EV93 predicts that C2H2N6O4 [P21/c, No. 14] (P = 4 GPa) (remark: doubtful) has a conduction-band effective mass of 5.66 m_0.
DFT (r2SCAN) predicts that WNaSbO6 [Imma, No. 74] has an energy above hull (E_hull) of 22 meV/atom, a cohesion energy of 5.18 eV/atom, a calculated density of 5.23 g cm⁻³ and an energy of formation including the spin-orbit interaction of -1.989 eV/atom.
DFT (r2SCAN) predicts that Pb2SeTe [Pmm2, No. 25] (under uniaxial strain of +1.6% in the [010] direction) has a minimum optical phonon frequency ω_min at the Γ point (imaginary modes negative) of -55.31 1/cm.
DFT (LDA) gives YCuSe2 [C2/m] a minimum optical phonon frequency ω_min at the Γ point (imaginary modes negative) of 73.20 1/cm.
DFT (PBEsol) predicts that Cu4AuU [F-43m, No. 216] has an average DOS within approximately ±0.2 eV of the Fermi level of 1.800 states/eV per atom and a degree of spin polarisation around E_F of 81.08 %.
DFT (r2SCAN) predicts that WV6Si [Pm-3, No. 200] has a modulus of rigidity of 83.9 GPa, an elastic modulus of 222 GPa, a Poisson's ratio of 0.32, a calculated density of 7.98 g cm⁻³, a bulk modulus of elasticity of 210 GPa and a universal anisotropic index of 0.00.
r2SCAN+rVV10 gives ZrO2-TiO2-WO3 glass (molar ratio 50:33:17) (remark: a learned potential made the glass; this method failed its lab check; its conductivities tend to be low) an AF thermal conductivity at 600 K of 1.12 W m-1 K-1.
r2SCAN+U gives WNbO5 [C2/c, No. 15] a maximum spin moment within an atomic sphere of 0.42 Bohr magnetons and a ΔE (lowest non-altermagnetic order minus lowest altermagnetic order) of -1.5 meV per magnetic atom.
DFT (r2SCAN) gives Al6Fe6Nb [Immm, No. 71] a nearest-neighbour spacing d(Fe–Fe) of 2.44 Å, a Fe–Al nearest-neighbor distance of 2.52 Å and a Nb–Al nearest-neighbor distance of 2.79 Å.
DFT (r2SCAN) predicts that Zn4CdO5 [I-4m2, No. 119] has a 11 component of the elastic stiffness tensor in Voigt notation of 204 GPa, a 12 component of the elastic stiffness tensor in Voigt notation of 85.4 GPa, a 13 component of the elastic stiffness tensor in Voigt notation of 130 GPa, a 33 component of the elastic stiffness tensor in Voigt notation of 167 GPa, a 44 component of the elastic stiffness tensor in Voigt notation of 45.6 GPa and a 66 component of the elastic stiffness tensor in Voigt notation of 16.8 GPa.
r2SCAN+rVV10 predicts that BaGe2Te4 [I4/m] has a Fermi-level DOS projected onto Ba 5d orbitals (per eV per Ba atom) of 0.11, a Fermi-level DOS projected onto Ge 4s orbitals (per eV per Ge atom) of 0.18, a Fermi-level DOS projected onto Ge 4p orbitals (per eV per Ge atom) of 0.12, a Fermi-level DOS projected onto Te 5s orbitals (per eV per Te atom) of 0.010 and a Fermi-level DOS projected onto Te 5p orbitals (per eV per Te atom) of 0.24.
DFT (r2SCAN) predicts that Sn2NiBa [R-3m, No. 166] has a volume-normalized absorption cross section of a small nanosphere in water (400–700 nm) of 15 μm²/μm³ and a volume-normalized absorption cross section of a small nanosphere in water (700–1350 nm) of 9.3 μm²/μm³.
DFT (r2SCAN) predicts that Ir4Tm3Ge13 [Pm-3n, No. 223] has a heat of formation of -0.50 eV/atom.
r2SCAN and r2SCAN+rVV10 predicts that Sb2O6S [P21212, No. 18] (remark: signs depend on the cell's orientation) has a Pockels tensor component r41 of -3.66 pm/V, a Pockels tensor component r52 of -3.36 pm/V and a Pockels tensor component r63 of -0.94 pm/V.
DFT (r2SCAN) predicts that Ca2Rh3AlSi4 [P-4m2] has an electric field gradient (EFG) V_zz at calcium nuclei of 1.51 ×10²¹ V/m², a η of the EFG at Ca of 0.09, an unsigned quadrupole coupling constant (QCC) of Ca of 1.49 MHz, a highest zero-field quadrupole resonance frequency of the Ca nuclei of 0.319 MHz, an electric field gradient (EFG) V_zz at aluminum nuclei of -0.49 ×10²¹ V/m² and a η of the EFG at Al of 0.00.
r2SCAN+rVV10 with HSE06 band edges gives a Pt2Si(101)/YF3(101) stack (remark: this method failed a lab check: a barrier's change between two metals on one substrate) a Schottky barrier to the conduction band of 3.95 eV and a Schottky barrier to the valence band of 6.36 eV.
DFT (r2SCAN) predicts that a (01-12)-oriented surface of Al6Ge5 [R-3c, No. 167] has a surface energy σ of 0.71 J/m2.
HSE06+SOC gives holes in AgLaSrSeS2 [Cmcm, No. 63] a S at carrier concentration 1e+18 cm⁻³ and T = 900 K of 716 μV K⁻¹, a S at carrier concentration 1e+19 cm⁻³ and T = 900 K of 518 μV K⁻¹, a S at carrier concentration 1e+20 cm⁻³ and T = 900 K of 323 μV K⁻¹ and a S at carrier concentration 1e+21 cm⁻³ and T = 900 K of 147 μV K⁻¹.
hybrid DFT (HSE06) gives Sn_S (site 1 of 2) in Sc2S3 [Fddd, No. 70] (on 1 of 24 sublattice sites) a theoretical largest energy gap near the Fermi level of 0.891 eV, a theoretical E_LUMO − E_HOMO of 0.463 eV, a total spin moment per cell of 2 Bohr magnetons and a largest local magnetic moment (spin contribution) of 0.543 Bohr magnetons. Measurements on undoped Sc2S3 (Fddd) find a band gap of 2.8 eV.
DFT (r2SCAN) predicts that RuHg7Cs8H8F48 [P1, No. 1] has a modulus of rigidity of 7 GPa and an elastic modulus of 18 GPa.
r2SCAN+rVV10 gives Sn2SeS3 [P-1] a bulk elastic modulus of 34 GPa.
hybrid DFT (HSE06) predicts that mixed-valence perovskite AuCsCl3 has a theoretical band-gap energy of 0.98 eV.
hybrid DFT (HSE06) predicts that C2H8CoMoN2O4 [P21/c, No. 14] has a theoretical band-gap energy of 3.83 eV.
DFT (LDA) gives AlB2-type YSi2 (under uniaxial strain of +1.6% in the [0001] direction) an average DOS within approximately ±0.2 eV of the Fermi level of 0.565 states/eV per atom, a mean carrier speed at the Fermi energy of 7.094 10⁵ m/s and a uniaxial tensile stress (negative in compression) of 1.938 GPa.
HSE06 fit to orders gives MgCr2Te4 [Fd-3m] (transition: Curie) a mean-field estimate of the Curie point from J_ij fitted to HSE06 spin-configuration energies of 312 K, a θ_CW (HSE06, fit to magnetic configurations) of 312 K and a magnon band width W_mag (HSE06 fit to spin configurations) of 92 meV.
DFT (r2SCAN) gives MgNa3HP2O8 [P-1, No. 2] a conduction-band effective mass of 0.50 m_0.
DFT (r2SCAN) predicts that the 99Ru Mössbauer spectrum of LaRuAl [Pnma] has an average isomer shift relative to Ru metal of -0.02 mm/s.
EAM (force field) gives TaAl2 [P6/mmm] (remark: doubtful: it relaxed to a cell whose proportions differ from the given one's by over 8%) a minimum optical phonon frequency ω_min at the Γ point (imaginary modes negative) of 74.83 1/cm.
DFT (r2SCAN) predicts that BiAuAs [P3m1, No. 156] has a reflectance at 450 nm of 84 %, a reflectance at 550 nm of 86 %, a reflectance at 633 nm of 86 % and a reflectance at 650 nm of 86 %.
DFT (r2SCAN) predicts that Mn2TaTi3 [P4/mmm, No. 123] has a mean atomic volume of 14.8 Å³/atom.
DFT (r2SCAN) gives GaCa6N5 [P63/mcm, No. 193] a n(Ga 4s) per atom summed over filled states of 0.9, a VBM-referenced center of mass of the occupied Ga 4s partial DOS of -7.74 eV, a n(Ga 4p) per atom summed over filled states of 1.3, a VBM-referenced center of mass of the occupied Ga 4p partial DOS of -2.75 eV, a n(N 2p) per atom summed over filled states of 4.7 and a VBM-referenced center of mass of the occupied N 2p partial DOS of -0.98 eV.
r2SCAN+D3(BJ) predicts that C3S8 [P-1, No. 2] has a heat of formation of 0.11 eV/atom.